Calculated properties

Crystal & Symmetry & Functional & Remark & Result \\
\hline
Cu$_2$Mg$_3$Rh & No. 123 & rVV10 & - & unit cell volume (6 atoms) 93.69 Å³ \\
GeMgO$_4$Zn$_2$ & No. 121 & MACE-MPA-0 (machine-learned potential) & - & unit cell volume 214.6 Å³; number of atoms in the cell 16 \\
Rb2TiO3 & Cmcm & r²SCAN+rVV10 & - & unit cell volume 410.9 Å³; number of atoms in the cell 24 \\
IrSiSe & P21/c & r²SCAN+rVV10 & - & unit cell volume (Z = 4) 206.4 Å³ \\
AgAuBi$_2$Sr$_2$ & No. 115 & PBEsol & - & unit cell volume (Z = 1) 176.1 Å³ \\
Ag$_2$F$_3$ & No. 167 & r2SCAN & - & unit cell volume (hexagonal axes) 457.2 Å³; number of atoms in the cell 30; volume per atom 15.24 Å³ \\
rock-salt KBr & Fm-3m & r²SCAN+rVV10 & - & unit cell volume (8 atoms) 280.4 Å³ \\
HfMnMo$_2$ & No. 216 & r2SCAN & - & unit cell volume (16 atoms) 248.5 Å³ \\
GeO$_4$Sn & No. 115 & revPBE & - & unit cell volume 68.84 Å³; number of formula units Z 1 \\
H$_6$LiRuZr & No. 216 & r2SCAN & - & unit cell volume 285.5 Å³; number of atoms in the cell 36 \\
GeO$_6$Si$_2$ & No. 5 & rigid-ion Morse (force field) & - & unit cell volume 247.2 Å³; number of atoms in the cell 18 \\
GaNTi$_3$ & No. 221 & HSE06 & - & unit cell volume (Z = 1) 67.68 Å³; volume per atom 13.54 Å³ \\
alpha-PbO2-type GeO2 & Pbcn & r2SCAN & - & unit cell volume 110.0 Å³; number of atoms in the cell 12 \\
BaInRh$_2$ & No. 194 & PBEsol & - & unit cell volume 200.9 Å³; number of formula units Z 2; volume per atom 25.12 Å³ \\
MgSSeSn & No. 25 & PBE & - & unit cell volume 98.20 Å³; number of formula units Z 1 \\
Mo$_3$S$_8$W & No. 25 & rev-vdW-DF2 & - & unit cell volume 215.1 Å³; number of formula units Z 1 \\
Al$_2$B$_3$O$_{10}$V$_2$ & No. 150 & PBE & - & unit cell volume 190.7 Å³; number of atoms in the cell 17 \\
Ge$_2$LaPtSn & No. 107 & LDA & - & unit cell volume 211.3 Å³; number of formula units Z 2; volume per atom 21.13 Å³ \\
HgO$_4$S & No. 31 & PBE & doubtful & unit cell volume (12 atoms) 167.7 Å³; volume per atom 13.97 Å³ \\
Al$_3$InN$_4$ & No. 25 & r²SCAN+D3(BJ)-ATM & - & unit cell volume 91.70 Å³; number of formula units Z 1; volume per atom 11.46 Å³ \\
Ce$_3$Np$_2$O$_{10}$ & No. 166 & r2SCAN & - & unit cell volume (hexagonal axes, Z = 3) 600.8 Å³; volume per atom 13.35 Å³ \\
fcc Pt & - & GFN1-xTB (tight binding) & - & unit cell volume 69.28 Å³; number of atoms in the cell 4; volume per atom 17.32 Å³ \\
PdTa$_4$ & No. 69 & PET-OMat-S (machine-learned potential) & - & unit cell volume (Z = 4) 351.6 Å³ \\
Na2PtH4 & I4/mmm & PBE & - & unit cell volume (14 atoms) 187.9 Å³ \\